Q: What does HSE06+D3(BJ) give for neutral V_Cd in Cd1 Mg2 O6 Sn3 (space group Cm) (48-atom cell)?
A: The calculated widest gap near the Fermi level is 1.668 eV and the calculated gap between filled and empty levels is 0.742 eV.